Crystal  Symmetry  Case  Method  Remark  Result
YScP₂  P4/mmm  -  r²SCAN  -  Voigt–Reuss–Hill shear modulus 66.08 GPa; E_VRH 160.7 GPa; highest zone-center phonon frequency of the computed cell 330.4 1/cm; excess enthalpy over a mechanical mixture of Fm3̄m ScP and Fm3̄m YP 51.95 meV atom⁻¹; ν (Hill average) 0.216; longitudinal wave velocity of the polycrystalline aggregate 6.863 km/s
HfTi₂N₃  Cmmm  (010) surface  r²SCAN  -  vacuum work function 2.4 eV
LiYSiO4  P21/c  at 600 K  r²SCAN  -  force from third-order IFCs as % of that from second-order IFCs at classical thermal displacements 20; 4ph percentage of the scattering rate of heat-carrying modes 9; 100 × κC/(κP + κC) 19
NiGa₂CrO₆  C2/c  -  r2SCAN+U  -  logarithmic volume derivative of the magnetic moment 0.30; modulus of hydrostatic compression 179 GPa
santarosaite (CuB₂O₄)  -  (110) surface, top layer O, then B, from the bulk band edges  r²SCAN  -  surface ionization potential (IP) 7.5 eV
Mg₅CoO₆  C2/m  for T = 300 K  r2SCAN+U  -  force from third-order IFCs as % of that from second-order IFCs at classical thermal displacements 13; 4ph percentage of the scattering rate of heat-carrying modes 6
GdNbO4  I41/a  -  r²SCAN  -  energy above the convex hull 0.0 meV atom⁻¹; cohesive energy 7.05 eV per atom; crystal density 6.80 g/cm^3
cubic LaPt₂ (100) grown on cubic Fe (100)  -  -  r2SCAN+rVV10  -  work of separation (WoS) 3.50 J m-2; minimum distance across the interface d_min 2.57 Å; contact potential 0.193 eV
Li₂C₂O₄·8H₂O  P1̄  -  AFQMC on the volume (against r2SCAN+rVV10)  -  relative change in cell volume on going from DFT to auxiliary-field QMC 4.5 %
C₃H₇N₅O₆  P1̄  -  r2SCAN+rVV10  -  N 2p orbital occupancy per atom 3.3; N 2p-band center vs. VBM (occupied states) -5.90 eV
Tl₂PaCl₆  P2₁/c  -  r2SCAN+rVV10  -  Cl 3p orbital occupancy per atom 5.3; Cl 3p-band center vs. VBM (occupied states) -4.14 eV
SmFe3(BO3)4  R32  (11-23) surface, ending in O over 2 O and B, from the bulk band edges  r2SCAN+U  4f levels left out  E_vac − E_CBM 4.2 eV